Computed values

Calculations on negative charge carriers (e⁻) in orthorhombic lutetium tantalum oxide Lu3TaO7 in C222_1 with r²SCAN + spin-orbit coupling yield a Seebeck coefficient at 300 K and a carrier concentration of 1e+18 cm⁻³ of -602 uV/K, a Seebeck coefficient at 300 K and a carrier concentration of 1e+19 cm⁻³ of -406 uV/K, a Seebeck coefficient at 300 K and a carrier concentration of 1e+20 cm⁻³ of -224 uV/K and a Seebeck coefficient at 300 K and a carrier concentration of 1e+21 cm⁻³ of -98 uV/K. Calculations on negative charge carriers (e⁻) in NaCl-type BaTe with r²SCAN + spin-orbit coupling yield a Seebeck coefficient at 300 K and a carrier concentration of 1e+18 cm⁻³ of -488 uV/K, a Seebeck coefficient at 300 K and a carrier concentration of 1e+19 cm⁻³ of -293 uV/K, a Seebeck coefficient at 300 K and a carrier concentration of 1e+20 cm⁻³ of -120 uV/K and a Seebeck coefficient at 300 K and a carrier concentration of 1e+21 cm⁻³ of -30 uV/K. Calculations on valence-band holes in triclinic MgCaP2O7 in P-1 with r²SCAN + spin-orbit coupling (remark: The holes are so heavy that they may hop rather than move in bands, which the calculation assumes) yield a Seebeck coefficient at 300 K and a carrier concentration of 1e+18 cm⁻³ of 755 uV/K, a Seebeck coefficient at 300 K and a carrier concentration of 1e+19 cm⁻³ of 556 uV/K, a Seebeck coefficient at 300 K and a carrier concentration of 1e+20 cm⁻³ of 358 uV/K and a Seebeck coefficient at 300 K and a carrier concentration of 1e+21 cm⁻³ of 156 uV/K. With HSE06 + spin-orbit coupling, we obtain for electrons in PtGeSe in Pca21 a Seebeck coefficient at 300 K and a carrier concentration of 1e+18 cm⁻³ of -355 uV/K, a Seebeck coefficient at 300 K and a carrier concentration of 1e+19 cm⁻³ of -181 uV/K, a Seebeck coefficient at 300 K and a carrier concentration of 1e+20 cm⁻³ of -70 uV/K and a Seebeck coefficient at 300 K and a carrier concentration of 1e+21 cm⁻³ of -31 uV/K. Calculations on holes in BaZrGe2O7 in C2 with r²SCAN + spin-orbit coupling yield a Seebeck coefficient at 300 K and a carrier concentration of 1e+18 cm⁻³ of 688 uV/K, a Seebeck coefficient at 300 K and a carrier concentration of 1e+19 cm⁻³ of 490 uV/K, a Seebeck coefficient at 300 K and a carrier concentration of 1e+20 cm⁻³ of 297 uV/K and a Seebeck coefficient at 300 K and a carrier concentration of 1e+21 cm⁻³ of 132 uV/K. With HSE06 + spin-orbit coupling, we obtain for negative charge carriers (e⁻) in orthorhombic calcium silver antimonide CaAgSb in Pnma a Seebeck coefficient at 300 K and a carrier concentration of 1e+18 cm⁻³ of -491 uV/K, a Seebeck coefficient at 300 K and a carrier concentration of 1e+19 cm⁻³ of -297 uV/K, a Seebeck coefficient at 300 K and a carrier concentration of 1e+20 cm⁻³ of -124 uV/K and a Seebeck coefficient at 300 K and a carrier concentration of 1e+21 cm⁻³ of -36 uV/K. Calculations on negative charge carriers (e⁻) in monoclinic lithium tantalum oxide Li2TaO3 in C2/m with r²SCAN + spin-orbit coupling (remark: The undoped crystal's own electrons and holes change the coefficient by 10 μV/K or more up to 10¹⁸ per cm³ at 600 K and up to 10²⁰ at 900 K, and the second set's often at heavier doping and lower temperature too. Those values hang on the gap, and on giving electrons and holes the same relaxation time. r2SCAN usually makes a gap too narrow. HSE06 gives these bands a gap of 1.46 eV) yield a Seebeck coefficient at 300 K and a carrier concentration of 1e+18 cm⁻³ of -643 uV/K, a Seebeck coefficient at 300 K and a carrier concentration of 1e+19 cm⁻³ of -446 uV/K, a Seebeck coefficient at 300 K and a carrier concentration of 1e+20 cm⁻³ of -253 uV/K and a Seebeck coefficient at 300 K and a carrier concentration of 1e+21 cm⁻³ of -88 uV/K. Calculations on valence-band holes in monoclinic magnesium platinum gold oxide MgPtAu2O4 in P2/m with HSE06 + spin-orbit coupling yield a Seebeck coefficient at 300 K and a carrier concentration of 1e+18 cm⁻³ of 412 uV/K, a Seebeck coefficient at 300 K and a carrier concentration of 1e+19 cm⁻³ of 221 uV/K, a Seebeck coefficient at 300 K and a carrier concentration of 1e+20 cm⁻³ of 78 uV/K and a Seebeck coefficient at 300 K and a carrier concentration of 1e+21 cm⁻³ of 24 uV/K. With r²SCAN + spin-orbit coupling, we obtain for negative charge carriers (e⁻) in scheelite-type VLuO4 in I4_1/a a Seebeck coefficient at 300 K and a carrier concentration of 1e+18 cm⁻³ of -618 uV/K, a Seebeck coefficient at 300 K and a carrier concentration of 1e+19 cm⁻³ of -421 uV/K, a Seebeck coefficient at 300 K and a carrier concentration of 1e+20 cm⁻³ of -229 uV/K and a Seebeck coefficient at 300 K and a carrier concentration of 1e+21 cm⁻³ of -81 uV/K. With HSE06 + spin-orbit coupling, we obtain for valence-band holes in monoclinic bismuth zinc oxide Bi2ZnO4 in C2/m a Seebeck coefficient at 300 K and a carrier concentration of 1e+18 cm⁻³ of 548 uV/K, a Seebeck coefficient at 300 K and a carrier concentration of 1e+19 cm⁻³ of 350 uV/K, a Seebeck coefficient at 300 K and a carrier concentration of 1e+20 cm⁻³ of 164 uV/K and a Seebeck coefficient at 300 K and a carrier concentration of 1e+21 cm⁻³ of 57 uV/K. With HSE06 + spin-orbit coupling, we obtain for negative charge carriers (e⁻) in TlZr2C MAX phase a Seebeck coefficient at 300 K and a carrier concentration of 1e+21 cm⁻³ of 5 uV/K. With HSE06 + spin-orbit coupling, we obtain for negative charge carriers (e⁻) in orthorhombic ZnCdTeSe in I2_12_12_1 a Seebeck coefficient at 300 K and a carrier concentration of 1e+18 cm⁻³ of -225 uV/K, a Seebeck coefficient at 300 K and a carrier concentration of 1e+19 cm⁻³ of -78 uV/K and a Seebeck coefficient at 300 K and a carrier concentration of 1e+20 cm⁻³ of -22 uV/K. Calculations on negative charge carriers (e⁻) in orthorhombic nickel phosphide NiP in Pbca with r²SCAN + spin-orbit coupling (remark: The undoped crystal's own electrons and holes change the coefficient by 10 μV/K or more up to 10²¹ per cm³ at 300 K, up to 10²¹ at 600 K and up to 10²¹ at 900 K, and the second set's often at heavier doping and lower temperature too. Those values hang on the overlap, and on giving electrons and holes the same relaxation time. r2SCAN can close a real gap. HSE06 gives these bands no gap) yield a Seebeck coefficient at 300 K and a carrier concentration of 1e+18 cm⁻³ of -4 uV/K, a Seebeck coefficient at 300 K and a carrier concentration of 1e+19 cm⁻³ of -4 uV/K, a Seebeck coefficient at 300 K and a carrier concentration of 1e+20 cm⁻³ of -5 uV/K and a Seebeck coefficient at 300 K and a carrier concentration of 1e+21 cm⁻³ of -8 uV/K. With r²SCAN + spin-orbit coupling, we obtain for valence-band holes in monoclinic Au2BaGeSe2S2 in C2 (remark: The undoped crystal's own electrons and holes change the coefficient by 10 μV/K or more up to 10¹⁸ per cm³ at 900 K, and the second set's often at heavier doping and lower temperature too. Those values hang on the gap, and on giving electrons and holes the same relaxation time. r2SCAN usually makes a gap too narrow. HSE06 gives these bands a gap of 1.38 eV) a Seebeck coefficient at 300 K and a carrier concentration of 1e+18 cm⁻³ of 434 uV/K, a Seebeck coefficient at 300 K and a carrier concentration of 1e+19 cm⁻³ of 240 uV/K, a Seebeck coefficient at 300 K and a carrier concentration of 1e+20 cm⁻³ of 82 uV/K and a Seebeck coefficient at 300 K and a carrier concentration of 1e+21 cm⁻³ of 16 uV/K. Calculations on valence-band holes in B2 IrSc with r²SCAN + spin-orbit coupling (remark: The undoped crystal's own electrons and holes change the coefficient by 10 μV/K or more up to 10²⁰ per cm³ at 300 K, up to 10²¹ at 600 K and up to 10²¹ at 900 K, and the second set's often at heavier doping and lower temperature too. Those values, of which some even have their sign reversed, hang on the overlap, and on giving electrons and holes the same relaxation time. HSE06 gives these bands no gap) yield a Seebeck coefficient at 300 K and a carrier concentration of 1e+18 cm⁻³ of 10 uV/K, a Seebeck coefficient at 300 K and a carrier concentration of 1e+19 cm⁻³ of 10 uV/K, a Seebeck coefficient at 300 K and a carrier concentration of 1e+20 cm⁻³ of 10 uV/K and a Seebeck coefficient at 300 K and a carrier concentration of 1e+21 cm⁻³ of 10 uV/K. With r²SCAN + spin-orbit coupling, we obtain for valence-band holes in monoclinic ZrCu2SeS2 in C2/m (remark: The undoped crystal's own electrons and holes change the coefficient by 10 μV/K or more up to 10¹⁸ per cm³ at 600 K and up to 10¹⁹ at 900 K, and the second set's often at heavier doping and lower temperature too. Those values hang on the gap, and on giving electrons and holes the same relaxation time. r2SCAN usually makes a gap too narrow. HSE06 gives these bands a gap of 1.23 eV) a Seebeck coefficient at 300 K and a carrier concentration of 1e+18 cm⁻³ of 460 uV/K, a Seebeck coefficient at 300 K and a carrier concentration of 1e+19 cm⁻³ of 267 uV/K, a Seebeck coefficient at 300 K and a carrier concentration of 1e+20 cm⁻³ of 115 uV/K and a Seebeck coefficient at 300 K and a carrier concentration of 1e+21 cm⁻³ of 60 uV/K. With r²SCAN + spin-orbit coupling, we obtain for valence-band holes in scheelite-type ZrSiO4 a Seebeck coefficient at 300 K and a carrier concentration of 1e+18 cm⁻³ of 708 uV/K, a Seebeck coefficient at 300 K and a carrier concentration of 1e+19 cm⁻³ of 510 uV/K, a Seebeck coefficient at 300 K and a carrier concentration of 1e+20 cm⁻³ of 314 uV/K and a Seebeck coefficient at 300 K and a carrier concentration of 1e+21 cm⁻³ of 137 uV/K. With HSE06 + spin-orbit coupling, we obtain for valence-band holes in hafnium zirconium oxide HfZrO4 in P2_1 a Seebeck coefficient at 300 K and a carrier concentration of 1e+18 cm⁻³ of 625 uV/K, a Seebeck coefficient at 300 K and a carrier concentration of 1e+19 cm⁻³ of 428 uV/K, a Seebeck coefficient at 300 K and a carrier concentration of 1e+20 cm⁻³ of 242 uV/K and a Seebeck coefficient at 300 K and a carrier concentration of 1e+21 cm⁻³ of 113 uV/K. With HSE06 + spin-orbit coupling, we obtain for negative charge carriers (e⁻) in monoclinic Ba2SiS4 in P2_1/m a Seebeck coefficient at 300 K and a carrier concentration of 1e+18 cm⁻³ of -551 uV/K, a Seebeck coefficient at 300 K and a carrier concentration of 1e+19 cm⁻³ of -354 uV/K, a Seebeck coefficient at 300 K and a carrier concentration of 1e+20 cm⁻³ of -173 uV/K and a Seebeck coefficient at 300 K and a carrier concentration of 1e+21 cm⁻³ of -55 uV/K. With r²SCAN + spin-orbit coupling, we obtain for electrons in InAlSb2 in I-42d (remark: The undoped crystal's own electrons and holes change the coefficient by 10 μV/K or more up to 10¹⁸ per cm³ at 900 K, and the second set's often at heavier doping and lower temperature too. Those values hang on the gap, and on giving electrons and holes the same relaxation time. r2SCAN usually makes a gap too narrow. HSE06 gives these bands a gap of 1.15 eV) a Seebeck coefficient at 300 K and a carrier concentration of 1e+18 cm⁻³ of -302 uV/K, a Seebeck coefficient at 300 K and a carrier concentration of 1e+19 cm⁻³ of -202 uV/K, a Seebeck coefficient at 300 K and a carrier concentration of 1e+20 cm⁻³ of -90 uV/K and a Seebeck coefficient at 300 K and a carrier concentration of 1e+21 cm⁻³ of -39 uV/K. With r²SCAN + spin-orbit coupling, we obtain for negative charge carriers (e⁻) in cubic ZrO2 a Seebeck coefficient at 300 K and a carrier concentration of 1e+18 cm⁻³ of -560 uV/K, a Seebeck coefficient at 300 K and a carrier concentration of 1e+19 cm⁻³ of -363 uV/K, a Seebeck coefficient at 300 K and a carrier concentration of 1e+20 cm⁻³ of -175 uV/K and a Seebeck coefficient at 300 K and a carrier concentration of 1e+21 cm⁻³ of -54 uV/K. Calculations on electrons in Bi2Ge3Se6 in R3m with HSE06 + spin-orbit coupling yield a Seebeck coefficient at 300 K and a carrier concentration of 1e+18 cm⁻³ of -3 uV/K and a Seebeck coefficient at 300 K and a carrier concentration of 1e+20 cm⁻³ of -4 uV/K. Calculations on negative charge carriers (e⁻) in orthorhombic InAgSeS in I2_12_12_1 with HSE06 + spin-orbit coupling yield a Seebeck coefficient at 300 K and a carrier concentration of 1e+18 cm⁻³ of -240 uV/K, a Seebeck coefficient at 300 K and a carrier concentration of 1e+19 cm⁻³ of -86 uV/K and a Seebeck coefficient at 300 K and a carrier concentration of 1e+20 cm⁻³ of -24 uV/K. With HSE06 + spin-orbit coupling, we obtain for negative charge carriers (e⁻) in monoclinic La4N2Se3 in C2/c a Seebeck coefficient at 300 K and a carrier concentration of 1e+18 cm⁻³ of -561 uV/K, a Seebeck coefficient at 300 K and a carrier concentration of 1e+19 cm⁻³ of -363 uV/K, a Seebeck coefficient at 300 K and a carrier concentration of 1e+20 cm⁻³ of -169 uV/K and a Seebeck coefficient at 300 K and a carrier concentration of 1e+21 cm⁻³ of -28 uV/K. Calculations on negative charge carriers (e⁻) in monoclinic lithium niobium oxide Li3NbO4 in P2/c with HSE06 + spin-orbit coupling yield a Seebeck coefficient at 300 K and a carrier concentration of 1e+18 cm⁻³ of -599 uV/K, a Seebeck coefficient at 300 K and a carrier concentration of 1e+19 cm⁻³ of -403 uV/K, a Seebeck coefficient at 300 K and a carrier concentration of 1e+20 cm⁻³ of -225 uV/K and a Seebeck coefficient at 300 K and a carrier concentration of 1e+21 cm⁻³ of -108 uV/K. Calculations on holes in SnSO4 in P-1 with HSE06 + spin-orbit coupling yield a Seebeck coefficient at 300 K and a carrier concentration of 1e+18 cm⁻³ of 505 uV/K, a Seebeck coefficient at 300 K and a carrier concentration of 1e+19 cm⁻³ of 309 uV/K, a Seebeck coefficient at 300 K and a carrier concentration of 1e+20 cm⁻³ of 131 uV/K and a Seebeck coefficient at 300 K and a carrier concentration of 1e+21 cm⁻³ of 33 uV/K. Calculations on negative charge carriers (e⁻) in trigonal RbGeIO6 in P312 with HSE06 + spin-orbit coupling yield a Seebeck coefficient at 300 K and a carrier concentration of 1e+18 cm⁻³ of -435 uV/K, a Seebeck coefficient at 300 K and a carrier concentration of 1e+19 cm⁻³ of -242 uV/K, a Seebeck coefficient at 300 K and a carrier concentration of 1e+20 cm⁻³ of -86 uV/K and a Seebeck coefficient at 300 K and a carrier concentration of 1e+21 cm⁻³ of -23 uV/K. Calculations on electrons in YBiO3 in Pnma with HSE06 + spin-orbit coupling yield a Seebeck coefficient at 300 K and a carrier concentration of 1e+18 cm⁻³ of -666 uV/K, a Seebeck coefficient at 300 K and a carrier concentration of 1e+19 cm⁻³ of -469 uV/K, a Seebeck coefficient at 300 K and a carrier concentration of 1e+20 cm⁻³ of -276 uV/K and a Seebeck coefficient at 300 K and a carrier concentration of 1e+21 cm⁻³ of -103 uV/K. Calculations on negative charge carriers (e⁻) in tetragonal rubidium lithium sulfide RbLiS in P4/nmm with HSE06 + spin-orbit coupling yield a Seebeck coefficient at 300 K and a carrier concentration of 1e+18 cm⁻³ of -354 uV/K, a Seebeck coefficient at 300 K and a carrier concentration of 1e+19 cm⁻³ of -169 uV/K and a Seebeck coefficient at 300 K and a carrier concentration of 1e+20 cm⁻³ of -49 uV/K. With HSE06 + spin-orbit coupling, we obtain for valence-band holes in rhombohedral NbCu3Te3Se in R3m a Seebeck coefficient at 300 K and a carrier concentration of 1e+18 cm⁻³ of 380 uV/K, a Seebeck coefficient at 300 K and a carrier concentration of 1e+19 cm⁻³ of 191 uV/K, a Seebeck coefficient at 300 K and a carrier concentration of 1e+20 cm⁻³ of 60 uV/K and a Seebeck coefficient at 300 K and a carrier concentration of 1e+21 cm⁻³ of 38 uV/K. With HSE06 + spin-orbit coupling, we obtain for valence-band holes in trigonal rubidium zirconium fluoride Rb2ZrF6 in P-3m1 (remark: The holes are so heavy that they may hop rather than move in bands, which the calculation assumes) a Seebeck coefficient at 300 K and a carrier concentration of 1e+18 cm⁻³ of 857 uV/K, a Seebeck coefficient at 300 K and a carrier concentration of 1e+19 cm⁻³ of 658 uV/K, a Seebeck coefficient at 300 K and a carrier concentration of 1e+20 cm⁻³ of 460 uV/K and a Seebeck coefficient at 300 K and a carrier concentration of 1e+21 cm⁻³ of 262 uV/K. Calculations on negative charge carriers (e⁻) in trigonal magnesium copper zinc phosphide Mg3Cu2Zn2P4 in P-3m1 with HSE06 + spin-orbit coupling yield a Seebeck coefficient at 300 K and a carrier concentration of 1e+18 cm⁻³ of -95 uV/K, a Seebeck coefficient at 300 K and a carrier concentration of 1e+19 cm⁻³ of -272 uV/K, a Seebeck coefficient at 300 K and a carrier concentration of 1e+20 cm⁻³ of -117 uV/K and a Seebeck coefficient at 300 K and a carrier concentration of 1e+21 cm⁻³ of -26 uV/K.